First-principles data

| crystal | system | functional | remark | result |
|---|---|---|---|---|
| defect chalcopyrite ZnGa2Te4 | Ga-on-Zn antisite (Ga_Zn) | r2SCAN+rVV10 with HSE06 band edges | - | (+1/-1) transition level above the valence band 1.52 eV; (+1/-1) transition level below the conduction band 0.28 eV |
| amorphous Ti0.7Ba0.3O1.7 on top of 4H-SiC | - | r2SCAN with hybrid band edges | a learned potential made the glass | valence band offset (barrier for holes from the semiconductor into the insulator) 2.313 eV |